Calculated properties

At the GW (G0W0@r2SCAN) level, In<sub>2</sub>V<sub>2</sub>O<sub>7</sub> in Cm, monoclinic shows a distance between the two spins' valence tops of 3.25 eV, a distance between the two spins' conduction bottoms of 0.46 eV, a quasiparticle weight at valence top of 0.65 and a quasiparticle weight at conduction bottom of 0.66.
According to GW (G0W0@r2SCAN), ScVO3 in R-3 has a distance between the two spins' valence tops of 3.48 eV, a distance between the two spins' conduction bottoms of 1.04 eV, a quasiparticle weight at valence top of 0.62 and a quasiparticle weight at conduction bottom of 0.65.